DFT results

* Y2PSe [R-3m, rhombohedral]: r²SCAN resistivity at 300 K 18.0 μΩ cm
* Hf4PdCu [P4/mmm, tetragonal]: r²SCAN resistivity at 300 K 32.0 μΩ cm
* YTaGe [P4/nmm, tetragonal], lattice parameters set to YZrGe values: GGA-PBEsol resistivity at 300 K 74.0 μΩ cm
* Sn2Se3 [P-3m1, trigonal]: PBEsol + spin-orbit coupling resistivity at 300 K 72.0 μΩ cm
* CaMgAu2Ga [I-4m2, tetragonal]: r²SCAN resistivity at 300 K 16.5 μΩ cm
* YCu4Ag [F-43m, cubic]: GGA-PBEsol resistivity at 300 K 27.7 μΩ cm